Computed values

Calculations on Cd2TeSe (R3m) with r²SCAN+rVV10 yield a pressure coefficient of the band gap dE_g/dP of 29.9 meV/GPa, a calculated volumetric deformation potential of the energy gap of -1.42 eV, a calculated V(∂Eg^dir/∂V) of -1.42 eV and a bulk modulus of 47.4 GPa.
With r2SCAN, we obtain for Lu2Si2O7 (P2_1/c) a pressure coefficient of the band gap dE_g/dP of 23.5 meV/GPa, a calculated volumetric deformation potential of the energy gap of -3.57 eV, a calculated V(∂Eg^dir/∂V) of -3.57 eV and a bulk modulus of 152 GPa.
Calculations on Gd2MoO6 (I-42m) with r2SCAN yield a pressure coefficient of the band gap dE_g/dP of -13.2 meV/GPa, a calculated volumetric deformation potential of the energy gap of 1.66 eV, a calculated V(∂Eg^dir/∂V) of 1.98 eV, a relative change in magnetic moment per unit volumetric strain, (dM/M)/(dV/V) of 0.02 and a bulk modulus of 126 GPa.
Calculations on Sm2EuBeO5 (P2_1/c) with r2SCAN (remark: 4f levels left out; 4f moments left out) yield a pressure coefficient of the band gap dE_g/dP of -3.2 meV/GPa, a calculated volumetric deformation potential of the energy gap of 0.48 eV, a calculated V(∂Eg^dir/∂V) of 0.45 eV, a relative change in magnetic moment per unit volumetric strain, (dM/M)/(dV/V) of 0.01 and a bulk modulus of 151 GPa.
With r2SCAN, we obtain for melilite-type La2Be2GeO7 a pressure coefficient of the band gap dE_g/dP of 17.7 meV/GPa, a calculated volumetric deformation potential of the energy gap of -2.69 eV, a calculated V(∂Eg^dir/∂V) of -2.69 eV and a bulk modulus of 151 GPa.
Calculations on SrBiCuS3 (Pnma) with r2SCAN yield a pressure coefficient of the band gap dE_g/dP of -23.2 meV/GPa, a calculated volumetric deformation potential of the energy gap of 1.18 eV, a calculated V(∂Eg^dir/∂V) of 1.18 eV and a bulk modulus of 50.8 GPa.
Calculations on IrF3 (R-3c) with r2SCAN yield a pressure coefficient of the band gap dE_g/dP of 40.9 meV/GPa, a calculated volumetric deformation potential of the energy gap of -2.74 eV, a calculated V(∂Eg^dir/∂V) of -3.44 eV and a bulk modulus of 67.1 GPa.
Calculations on Cu2MgSe2 (R-3m) with r2SCAN yield a pressure coefficient of the band gap dE_g/dP of 61.0 meV/GPa, a calculated volumetric deformation potential of the energy gap of -4.57 eV, a calculated V(∂Eg^dir/∂V) of -4.25 eV and a bulk modulus of 74.9 GPa.
With r2SCAN, we obtain for Ca5As3F (I4/mcm) a pressure coefficient of the band gap dE_g/dP of -35.1 meV/GPa, a calculated volumetric deformation potential of the energy gap of 1.78 eV, a calculated V(∂Eg^dir/∂V) of -1.61 eV and a bulk modulus of 50.5 GPa.
Calculations on ZrTiFe2Ir2Al2 (P-4m2) with r2SCAN yield a pressure coefficient of the band gap dE_g/dP of 4.3 meV/GPa, a calculated volumetric deformation potential of the energy gap of -0.93 eV, a calculated V(∂Eg^dir/∂V) of -0.97 eV and a bulk modulus of 217 GPa.
With r2SCAN, we obtain for rruffite (Ca2Cu(AsO4)2·2H2O) a pressure coefficient of the band gap dE_g/dP of -47.1 meV/GPa, a calculated volumetric deformation potential of the energy gap of 3.48 eV, a calculated V(∂Eg^dir/∂V) of 3.67 eV, a relative change in magnetic moment per unit volumetric strain, (dM/M)/(dV/V) of 0.03 and a bulk modulus of 73.8 GPa.
Calculations on BaLa2WO7 (P21/c) with r2SCAN yield a pressure coefficient of the band gap dE_g/dP of -22.1 meV/GPa, a calculated volumetric deformation potential of the energy gap of 2.26 eV, a calculated V(∂Eg^dir/∂V) of 2.44 eV and a bulk modulus of 102 GPa.